Simulation summary

PrFe<sub>4</sub>B<sub>4</sub> in No. 86
functional: DFT (r2SCAN)
electrons per atom (filled shells, Pr 5d): 2.2
band centre from the Fermi level (filled shells, Pr 5d): -3.53 eV
electrons per atom (filled shells, Fe 3d): 6.7
band centre from the Fermi level (filled shells, Fe 3d): -2.78 eV
electrons per atom (filled shells, B 2p): 2.6
band centre from the Fermi level (filled shells, B 2p): -4.09 eV

NbCoB in No. 189
functional: DFT (r2SCAN)
electrons per atom (filled shells, Nb 4d): 4.2
band centre from the Fermi level (filled shells, Nb 4d): -3.36 eV
electrons per atom (filled shells, Co 3d): 7.7
band centre from the Fermi level (filled shells, Co 3d): -2.79 eV
electrons per atom (filled shells, B 2p): 2.7
band centre from the Fermi level (filled shells, B 2p): -3.79 eV

Sc4SeS5 in C2/m
functional: DFT (r2SCAN)
electrons per atom (filled shells, Sc 3d): 1.6
electrons per atom (filled shells, Se 4p): 4.8
band centre from the valence band top (filled shells, Se 4p): -3.15 eV
electrons per atom (filled shells, S 3p): 4.8
band centre from the valence band top (filled shells, S 3p): -2.06 eV

Sn<sub>3</sub>AsSe<sub>2</sub> in No. 15
functional: r²SCAN+rVV10
electrons per atom (filled shells, Sn 5s): 1.8
band centre from the Fermi level (filled shells, Sn 5s): -6.21 eV
electrons per atom (filled shells, Sn 5p): 1.9
electrons per atom (filled shells, As 4s): 1.6
band centre from the Fermi level (filled shells, As 4s): -10.83 eV
electrons per atom (filled shells, As 4p): 3.6

SrZn2SnGe in I4mm
functional: DFT (r2SCAN)
electrons per atom (filled shells, Ge 4s): 1.7
band centre from the Fermi level (filled shells, Ge 4s): -9.05 eV
electrons per atom (filled shells, Ge 4p): 3.8
band centre from the Fermi level (filled shells, Ge 4p): -3.23 eV

Sn3(PO4)2 in P21/c
functional: DFT (r2SCAN)
electrons per atom (filled shells, O 2p): 5.0
band centre from the valence band top (filled shells, O 2p): -3.75 eV

In<sub>8</sub>Ga<sub>5</sub>Sn in No. 82
functional: DFT (r2SCAN)
electrons per atom (filled shells, Ga 4p): 1.9
band centre from the Fermi level (filled shells, Ga 4p): -3.41 eV
electrons per atom (filled shells, Sn 5s): 1.5
band centre from the Fermi level (filled shells, Sn 5s): -6.75 eV
electrons per atom (filled shells, Sn 5p): 2.4
band centre from the Fermi level (filled shells, Sn 5p): -3.04 eV

LaIr2P2 in P4/nmm
functional: DFT (r2SCAN)
electrons per atom (filled shells, La 5d): 2.4
band centre from the Fermi level (filled shells, La 5d): -3.29 eV
electrons per atom (filled shells, La 4f): 0.2
band centre from the Fermi level (filled shells, La 4f): -2.18 eV
electrons per atom (filled shells, Ir 5d): 7.8
band centre from the Fermi level (filled shells, Ir 5d): -3.60 eV

Li<sub>2</sub>SiSe<sub>3</sub> in No. 36
functional: DFT (r2SCAN)
electrons per atom (filled shells, Si 3p): 2.2
electrons per atom (filled shells, Se 4p): 4.8
band centre from the valence band top (filled shells, Se 4p): -1.81 eV

NpSb in No. 123
functional: r²SCAN+rVV10
electrons per atom (filled shells, Np 6d): 2.4
electrons per atom (filled shells, Np 5f): 4.1
band centre from the Fermi level (filled shells, Np 5f): -1.38 eV
electrons per atom (filled shells, Sb 5s): 1.5
band centre from the Fermi level (filled shells, Sb 5s): -9.55 eV
electrons per atom (filled shells, Sb 5p): 3.3

C<sub>15</sub>H<sub>11</sub>NS in No. 36
functional: r²SCAN+rVV10
electrons per atom (filled shells, S 3p): 3.8
band centre from the valence band top (filled shells, S 3p): -3.98 eV

FeVSe<sub>4</sub> in No. 8
functional: r²SCAN+rVV10
electrons per atom (filled shells, Fe 3d): 6.6
band centre from the Fermi level (filled shells, Fe 3d): -2.83 eV
electrons per atom (filled shells, V 3d): 3.9
band centre from the Fermi level (filled shells, V 3d): -2.46 eV
electrons per atom (filled shells, Se 4p): 4.3
band centre from the Fermi level (filled shells, Se 4p): -3.48 eV

ZrTiNb<sub>3</sub> in No. 63
functional: DFT (r2SCAN)
electrons per atom (filled shells, Zr 4d): 3.1
band centre from the Fermi level (filled shells, Zr 4d): -1.57 eV
electrons per atom (filled shells, Ti 3d): 2.8
band centre from the Fermi level (filled shells, Ti 3d): -1.23 eV
electrons per atom (filled shells, Nb 4d): 4.3
band centre from the Fermi level (filled shells, Nb 4d): -1.55 eV

YbRhIn<sub>2</sub> in No. 63
functional: DFT (r2SCAN)
electrons per atom (filled shells, Yb 5d): 1.8
band centre from the Fermi level (filled shells, Yb 5d): -3.32 eV
electrons per atom (filled shells, Yb 4f): 13.7
band centre from the Fermi level (filled shells, Yb 4f): -0.31 eV
electrons per atom (filled shells, Rh 4d): 8.5
band centre from the Fermi level (filled shells, Rh 4d): -2.21 eV

Zn<sub>4</sub>Ga<sub>4</sub>Al in No. 139
functional: DFT (r2SCAN)
electrons per atom (filled shells, Al 3p): 2.1
band centre from the Fermi level (filled shells, Al 3p): -4.91 eV

AgZn<sub>6</sub>Al in No. 123
functional: DFT (r2SCAN)
electrons per atom (filled shells, Ag 4d): 9.8
band centre from the Fermi level (filled shells, Ag 4d): -5.68 eV
electrons per atom (filled shells, Zn 3d): 10
band centre from the Fermi level (filled shells, Zn 3d): -7.91 eV
electrons per atom (filled shells, Al 3p): 3.3
band centre from the Fermi level (filled shells, Al 3p): -4.38 eV

Ca<sub>3</sub>NiCu in No. 11
functional: DFT (r2SCAN)
electrons per atom (filled shells, Ni 3d): 9.1
band centre from the Fermi level (filled shells, Ni 3d): -1.68 eV
electrons per atom (filled shells, Cu 3d): 9.9
band centre from the Fermi level (filled shells, Cu 3d): -2.88 eV

Tl<sub>2</sub>Sn(PO<sub>4</sub>)<sub>2</sub> in No. 147
functional: DFT (r2SCAN)
electrons per atom (filled shells, Sn 5p): 0.9
band centre from the valence band top (filled shells, Sn 5p): -5.87 eV
electrons per atom (filled shells, P 3p): 1.1
band centre from the valence band top (filled shells, P 3p): -5.17 eV
electrons per atom (filled shells, O 2p): 5.0
band centre from the valence band top (filled shells, O 2p): -2.83 eV

C<sub>10</sub>H<sub>8</sub>CoN<sub>2</sub>S<sub>2</sub> in No. 15
functional: r²SCAN+rVV10
electrons per atom (filled shells, N 2p): 3.4
band centre from the valence band top (filled shells, N 2p): -5.48 eV
electrons per atom (filled shells, H 1s): 0.7
band centre from the valence band top (filled shells, H 1s): -6.74 eV
electrons per atom (filled shells, Co 3d): 7.4
band centre from the valence band top (filled shells, Co 3d): -2.11 eV

ScWCr in No. 74
functional: DFT (r2SCAN)
electrons per atom (filled shells, Sc 3d): 1.8
band centre from the Fermi level (filled shells, Sc 3d): -1.41 eV
electrons per atom (filled shells, W 5d): 5.2
band centre from the Fermi level (filled shells, W 5d): -1.99 eV
electrons per atom (filled shells, Cr 3d): 5.0
band centre from the Fermi level (filled shells, Cr 3d): -1.90 eV

KBi(IO<sub>3</sub>)<sub>3</sub>(OH) in No. 2
functional: DFT (r2SCAN)
electrons per atom (filled shells, H 1s): 0.3
band centre from the valence band top (filled shells, H 1s): -5.22 eV
electrons per atom (filled shells, I 5p): 2.3
band centre from the valence band top (filled shells, I 5p): -5.16 eV
electrons per atom (filled shells, O 2p): 5.0
band centre from the valence band top (filled shells, O 2p): -2.46 eV

CrTaNbO<sub>6</sub> in No. 102
functional: r²SCAN+U
electrons per atom (filled shells, O 2p): 4.9
band centre from the valence band top (filled shells, O 2p): -5.65 eV

PdPtZnGa in No. 216
functional: DFT (r2SCAN)
electrons per atom (filled shells, Ga 4s): 1.2
band centre from the Fermi level (filled shells, Ga 4s): -7.79 eV
electrons per atom (filled shells, Ga 4p): 2.5
band centre from the Fermi level (filled shells, Ga 4p): -4.44 eV

Sr2Co2O5 in Pm
functional: r²SCAN+U
electrons per atom (filled shells, Co 3d): 7.0
band centre from the Fermi level (filled shells, Co 3d): -4.10 eV
electrons per atom (filled shells, O 2p): 5.2
band centre from the Fermi level (filled shells, O 2p): -2.72 eV

Zr6InC in R-3
functional: DFT (r2SCAN)
electrons per atom (filled shells, Zr 4d): 3.0
band centre from the Fermi level (filled shells, Zr 4d): -1.56 eV
electrons per atom (filled shells, In 5s): 1.2
band centre from the Fermi level (filled shells, In 5s): -6.05 eV
electrons per atom (filled shells, In 5p): 2.7
band centre from the Fermi level (filled shells, In 5p): -2.03 eV

BaNiSn<sub>3</sub> in No. 31
functional: DFT (r2SCAN)
electrons per atom (filled shells, Ba 5p): 6.0
band centre from the Fermi level (filled shells, Ba 5p): -13.72 eV
electrons per atom (filled shells, Ni 3d): 8.9
band centre from the Fermi level (filled shells, Ni 3d): -2.07 eV
electrons per atom (filled shells, Sn 5s): 1.6
band centre from the Fermi level (filled shells, Sn 5s): -7.10 eV

FeCo<sub>4</sub>Ir in No. 123
functional: DFT (r2SCAN)
electrons per atom (filled shells, Fe 3d): 6.7
band centre from the Fermi level (filled shells, Fe 3d): -3.35 eV
electrons per atom (filled shells, Co 3d): 7.7
band centre from the Fermi level (filled shells, Co 3d): -3.18 eV
electrons per atom (filled shells, Ir 5d): 8.1
band centre from the Fermi level (filled shells, Ir 5d): -3.58 eV

BaCuF<sub>5</sub> in No. 71
functional: DFT (r2SCAN)
electrons per atom (filled shells, Ba 5p): 6.0
band centre from the valence band top (filled shells, Ba 5p): -10.16 eV
electrons per atom (filled shells, Cu 3d): 8.8
band centre from the valence band top (filled shells, Cu 3d): -3.35 eV
electrons per atom (filled shells, F 2p): 5.7
band centre from the valence band top (filled shells, F 2p): -3.29 eV

BaH2SiP4O14 in P-1
functional: DFT (r2SCAN)
electrons per atom (filled shells, Ba 5p): 6.0
band centre from the valence band top (filled shells, Ba 5p): -9.75 eV
electrons per atom (filled shells, H 1s): 0.4
band centre from the valence band top (filled shells, H 1s): -7.50 eV
electrons per atom (filled shells, Si 3p): 1.0
band centre from the valence band top (filled shells, Si 3p): -6.91 eV

KPbYCl<sub>6</sub> in No. 163
functional: r²SCAN+rVV10
electrons per atom (filled shells, Cl 3p): 5.5
band centre from the valence band top (filled shells, Cl 3p): -1.54 eV

Ca<sub>2</sub>Pd<sub>3</sub>Au in No. 166
functional: DFT (r2SCAN)
electrons per atom (filled shells, Pd 4d): 9.5
band centre from the Fermi level (filled shells, Pd 4d): -2.71 eV
electrons per atom (filled shells, Au 5d): 9.7
band centre from the Fermi level (filled shells, Au 5d): -4.86 eV

SrLaAl in No. 194
functional: DFT (r2SCAN)
electrons per atom (filled shells, La 5d): 2.5
band centre from the Fermi level (filled shells, La 5d): -1.21 eV
electrons per atom (filled shells, La 4f): 0.1
band centre from the Fermi level (filled shells, La 4f): -0.74 eV
electrons per atom (filled shells, Al 3p): 2.7
band centre from the Fermi level (filled shells, Al 3p): -1.04 eV